Computed values

Compound, Symmetry, System, Theory, Remark, Result
tetragonal NdRuAsO, P4/nmm, -, PBEsol+DMFT, -, maximum dynamically screened moment of a d shell in the paramagnetic state 0.108 μ_B; largest unscreened (instantaneous) d-shell local moment 1.475 μ_B; quasiparticle mass enhancement factor m*/m_b 1.147
α-NiMoO4, C2/m, "N incorporated on the O sublattice (site 3 of 5), with 6.25% nitrogen", PBEsol+DMFT, -, maximum dynamically screened moment of a d shell in the paramagnetic state 1.823 μ_B; largest unscreened (instantaneous) d-shell local moment 1.881 μ_B
hexagonal HfNbCS, P-6m2, -, PBEsol+DMFT, -, maximum dynamically screened moment of a d shell in the paramagnetic state 0.089 μ_B; largest unscreened (instantaneous) d-shell local moment 1.682 μ_B; quasiparticle mass enhancement factor m*/m_b 1.062
Ta7Ni6, R-3m, -, PBEsol+DMFT, -, maximum dynamically screened moment of a d shell in the paramagnetic state 0.074 μ_B; largest unscreened (instantaneous) d-shell local moment 1.068 μ_B; quasiparticle mass enhancement factor m*/m_b 1.148
orthorhombic Zr-Ta-Mo compound ZrTa4Mo, Amm2, (010) in-plane biaxial strain of -3%, PBEsol+DMFT, -, maximum dynamically screened moment of a d shell in the paramagnetic state 0.077 μ_B; largest unscreened (instantaneous) d-shell local moment 1.736 μ_B; quasiparticle mass enhancement factor m*/m_b 1.015
orthorhombic chromium arsenide CrAs2, Pnnm, -, PBEsol+DMFT, not the ground state, maximum dynamically screened moment of a d shell in the paramagnetic state 2.387 μ_B; largest unscreened (instantaneous) d-shell local moment 2.816 μ_B
trigonal tantalum titanium vanadium nitride TaTiVN3, P3, -, PBEsol+DMFT, -, maximum dynamically screened moment of a d shell in the paramagnetic state 0.164 μ_B; largest unscreened (instantaneous) d-shell local moment 1.724 μ_B; quasiparticle mass enhancement factor m*/m_b 1.167
tetragonal Hf-Ta-Mn compound HfTa2Mn3, P4/mmm, -, PBEsol+DMFT, -, maximum dynamically screened moment of a d shell in the paramagnetic state 0.231 μ_B; largest unscreened (instantaneous) d-shell local moment 1.794 μ_B; quasiparticle mass enhancement factor m*/m_b 1.317
AlB2-type NbB2, P6/mmm, -, PBEsol+DMFT, -, maximum dynamically screened moment of a d shell in the paramagnetic state 0.000 μ_B; largest unscreened (instantaneous) d-shell local moment 1.677 μ_B; quasiparticle mass enhancement factor m*/m_b 1.067
tetragonal Ti2FeIr2PtAl2, P-4m2, -, PBEsol+DMFT, -, maximum dynamically screened moment of a d shell in the paramagnetic state 0.590 μ_B; largest unscreened (instantaneous) d-shell local moment 1.736 μ_B; quasiparticle mass enhancement factor m*/m_b 1.503
tetragonal titanium phosphide Ti4P5, I4/m, -, PBEsol+DMFT, -, maximum dynamically screened moment of a d shell in the paramagnetic state 0.048 μ_B; largest unscreened (instantaneous) d-shell local moment 1.561 μ_B; quasiparticle mass enhancement factor m*/m_b 1.108
barium vanadium sulfide BaVS3, -, "thin (110)-oriented layer, thickness ≈ 11 Å, O substituted for the outermost S", PBEsol+DMFT, -, maximum dynamically screened moment of a d shell in the paramagnetic state 0.774 μ_B; largest unscreened (instantaneous) d-shell local moment 1.844 μ_B; quasiparticle mass enhancement factor m*/m_b 2.005